r2SCAN+rVV10 gives the bismuth nickel sulfide Bi2Ni2S5 (space group P-3) an enthalpy of formation of -0.4 eV atom⁻¹.

DFT-LDA predicts that intermetallic MgTiCuZn (space group F-43m) (ε_biax = +3% in the (110) plane) has an electronic DOS in a window of about ±0.2 eV centered on the Fermi energy of 0.528 states/eV per atom, a mean Fermi velocity ⟨v_F⟩ of 4.146 10⁵ m/s, an E(ε) − E(0) of 17.57 meV per atom and a direction-averaged in-plane stress σ_ip (positive for tension) of 5.972 GPa.

r²SCAN predicts that Y2Pd3Si2 (space group C2/m) has a modulus of elasticity in shear of 51.8 GPa, a Young modulus of 136 GPa, a negative ratio of transverse to axial strain of 0.32, a crystallographic density D_x of 7.26 g/cc, a bulk modulus under hydrostatic loading of 123 GPa and an elastic anisotropy index Aᵁ of 0.90.

r2SCAN+U shifted to the HSE06 gap predicts that RaMn(SO4)2 (space group C2/m) has a photon energy hν at the 1 per micron onset of direct absorption of 6.59 eV, a calculated offset of the absorption onset above the band gap of 0.90 eV, a photon energy hν at the 10 per micron onset of direct absorption of 7.94 eV, an α at 589 nm (direct transitions only) of 0.00 per μm and an ideal solar cell efficiency η (thickness L = 0.5 μm, direct absorption) of 0.0 %.

HSE gives a neutral Pt vacancy (8-fold site) in Ca2ZrPt3Ge4 (space group P-4m2) (30-atom cell) an electronic DOS in a window of about ±0.4 eV centered on the Fermi energy of 0.376 states/eV per atom.

r2SCAN+rVV10 predicts that a (110) slab of intermetallic Sc4TiCo5 (space group P4/mmm) (NM calculation) has a vacuum work function of 4.1 eV.

r²SCAN predicts that intermetallic ZrRhPdCu (space group Pmmm) has an enthalpy of formation of -0.7 eV atom⁻¹.

r²SCAN predicts that a (112) slab of intermetallic Pd12AgBi3 (space group P4/mmm) has a surface energy γ of 1.2 J/m^2.